Calculated properties

| Formula | Theory | Volume of the conventional unit cell [Å³] | Number of formula units Z |
|---|---|---|---|
| perovskite potassium bismuthate | SevenNet-l3i5 (machine-learned potential) | 78.58 | 1 |